Computed values

| formula | symmetry | theory | remark | M_tot [μB per formula unit] |
|---|---|---|---|---|
| Y4Ni2Zn3 | P2/m | DFT-r2SCAN | - | 0.00 |
| VMn3In2C2 | P3m1 | DFT-r2SCAN | another spin order may be lower | 7.95 |
| Cs2F5Mo | No. 123 | PBEsol+SOC | not the ground state | 3.00 |
| Ag2Mn2O6Zn | No. 148 | MVS | another spin order may be lower | 6.00 |
| Li2SrBi2 | P4/nmm | DFT-r2SCAN | - | 0.00 |
| rutile-type F2Fe | - | MS2 | - | 0.00 |
| ScHf13As14 | P63 | DFT-r2SCAN | - | 0.00 |
| NiPt3 | No. 123 | rSCAN | not the ground state | 2.22 |
| OZr2 | No. 162 | r²SCAN+rVV10 | - | 0.00 |
| BiBr6Cs3 | No. 167 | DFT-PBE | - | 0.00 |
| Ge3NdV | No. 194 | DFT-r2SCAN | 4f moments left out | 0.00 |
| CaHf3Lu2N6 | No. 12 | DFT-r2SCAN | - | 0.00 |
| Ho2ScSe2Si | No. 71 | DFT-r2SCAN | 4f moments left out | 0.00 |
| Ta4OsIr2Pd | P4/mmm | DFT-r2SCAN | - | 0.00 |
| K2MnSe2 | Ibam | DFT (LDA) | not the ground state | 5.00 |
| F16GaLa16Ni7O24 | No. 2 | r²SCAN+U | the magnetic order is undecided | 3.00 |
| Cd2Cu3Ge | No. 213 | revTPSS | - | 0.00 |
| Pd2Pt2Te | No. 63 | DFT-r2SCAN | - | 0.00 |
| La2LiRh2 | No. 71 | DFT-r2SCAN | - | 0.00 |
| BRe | No. 187 | DFT-r2SCAN | - | 0.00 |
| MgZr2Re | Fm-3m | DFT-PBE | - | 0.00 |
| H7K3Mg2 | No. 139 | DFT-r2SCAN | - | 0.00 |
| Cr2Ga2S3Se3 | No. 8 | vdW-DF2 | another spin order may be lower | 6.0 |
| Er3Ir11B4 | Cmmm | DFT-PBE | 4f moments left out | 0.00 |